| Crystal | Symmetry | Method | Result |
|---|---|---|---|
| ZnSr<sub>2</sub>SbS<sub>5</sub> | Cmc2<sub>1</sub> | DFT (r2SCAN) | zz component of the Zn electric-field-gradient tensor in its principal axis system 7.70 ×10²¹ V/m²; Zn quadrupolar asymmetry parameter η<sub>Q</sub> 0.41; magnitude of C<sub>Q</sub>(Zn) 22.7 MHz; highest pure quadrupole resonance frequency of zinc 6.61 MHz; zz component of the Sb electric-field-gradient tensor in its principal axis system -7.29 ×10²¹ V/m²; Sb quadrupolar asymmetry parameter η<sub>Q</sub> 0.03 |
| RbMnCmWO<sub>6</sub> | P2<sub>1</sub> | r2SCAN+U | zz component of the Rb electric-field-gradient tensor in its principal axis system -2.77 ×10²¹ V/m²; Rb quadrupolar asymmetry parameter η<sub>Q</sub> 0.99; magnitude of C<sub>Q</sub>(Rb) 8.94 MHz; highest pure quadrupole resonance frequency of rubidium 5.15 MHz; zz component of the Mn electric-field-gradient tensor in its principal axis system 5.78 ×10²¹ V/m²; Mn quadrupolar asymmetry parameter η<sub>Q</sub> 0.20 |